{"compound": "francium sodium iron chloride (FrNaFe2Cl8)", "space_group": "C2/m", "method": "r2SCAN+U+rVV10", "splitting between the top valence band and the next same-spin band [eV]": 0.01}
{"compound": "Zr3PN6", "space_group": "Cmc21", "method": "r2SCAN", "P–N nearest-neighbor distance [Å]": 1.62, "Zr–N nearest-neighbor distance [Å]": 2.13}
{"compound": "iron germanide (Fe7Ge)", "space_group": "I4/mmm", "method": "r2SCAN with spin–orbit coupling", "spin magnetisation [T]": 2.23}
{"compound": "C8H16Cl2N4O2", "space_group": "P21", "method": "r2SCAN+rVV10", "H–Cl nearest-neighbor distance [Å]": 1.98}
{"compound": "titanium palladium germanide (TiPdGe)", "space_group": "P-62m", "method": "r2SCAN", "Ti 3d contribution to N(E_F) in states per eV per Ti atom": 0.74, "Pd 4d contribution to N(E_F) in states per eV per Pd atom": 0.15, "Ge 4s contribution to N(E_F) in states per eV per Ge atom": 0.003, "Ge 4p contribution to N(E_F) in states per eV per Ge atom": 0.15}
{"compound": "O4SbV", "space_group": "P21/c", "method": "r2SCAN", "phonon cut-off frequency ν_max [cm^-1]": 769, "ω_LO,max at Γ [cm^-1]": 766, "DOS-weighted average phonon frequency ω_av [cm^-1]": 403, "θ_D (from mean phonon frequency) [K]": 773, "largest phonon DOS gap [cm^-1]": 0, "vibrational zero-point energy [meV per atom]": 75.0}
{"compound": "lanthanum nickel gallium antimonide (La2Ni4GaSb3)", "space_group": "P-4m2", "system": "(100)-oriented surface, LaNi2GaSb-terminated, with LaNi2Sb2 beneath and, on the other side, LaNi2Sb2-terminated, with LaNi2GaSb beneath", "method": "r2SCAN", "mean surface excess energy per unit area [J m-2]": 1.11, "mean direction-averaged surface stress (tensile positive) [N/m]": 2.0}
{"compound": "Mg-Pd-Sn compound Mg8Pd2Sn", "space_group": "Imm2", "method": "r2SCAN", "Drude plasma frequency [eV]": 4.84, "RMS Fermi velocity [×10⁵ m/s]": 7.87, "resistivity–mean free path product (ρλ) [×10⁻¹⁶ Ω m²]": 17.4, "ω_p,min [eV]": 4.36, "largest intraband plasma frequency [eV]": 5.48, "best-axis ρλ [×10⁻¹⁶ Ω m²]": 13.9}
{"compound": "antiperovskite Mn3NPt", "space_group": "Pm-3m", "method": "r2SCAN", "maximum sphere-projected spin moment [Bohr magnetons]": 3.39}
{"compound": "lithium strontium nitride (LiSrN)", "space_group": "P42/mmc", "method": "MPB, on r2SCAN+rVV10 with the gap of HSE06", "remark": "the shortest wavelength that was tried", "short-wavelength limit of anomalous group-velocity dispersion in a waveguide [nm]": 1196}
{"compound": "europium beryllium phosphide (EuBe2P2)", "space_group": "P-3m1", "method": "r2SCAN", "Eu 5d contribution to N(E_F) in states per eV per Eu atom": 0.11, "Eu 4f contribution to N(E_F) in states per eV per Eu atom": 0.78, "P 3p contribution to N(E_F) in states per eV per P atom": 0.054}
{"compound": "wurtz-stannite CdLi2S4Sn", "method": "r2SCAN+rVV10", "G-modulus [GPa]": 16, "modulus of elasticity in tension [GPa]": 42}
{"compound": "Sr-Ga-Bi compound SrGaBi", "space_group": "Pnma", "system": "(010)-oriented surface, 9.7 Å film", "method": "HISS+SOC", "theoretical band-gap energy [eV]": 0.20}
{"compound": "Er3Si5 on Ga2AsSb(110)", "method": "r2SCAN", "γ_int [J m-2]": 0.111}
{"compound": "YPd2Sn2", "space_group": "P4/nmm", "method": "r2SCAN", "remark": "metallic, and in good metals electrons carry most of the heat", "B/G": 5.03, "longitudinal sound velocity v_L [km/s]": 3.98, "shear wave velocity [km/s]": 1.58, "mean acoustic wave velocity [km/s]": 1.79, "Debye temperature [K]": 191, "minimal lattice thermal conductivity (k_min) [W/(m K)]": 0.51}
{"compound": "strontium rhodium iridium germanide (SrRhIrGe2)", "space_group": "P4/nmm", "method": "r2SCAN", "optical absorption per unit volume of a small spherical particle in water between 400 and 700 nm [μm²/μm³]": 23, "optical absorption per unit volume of a small spherical particle in water between 700 and 1350 nm [μm²/μm³]": 5.0}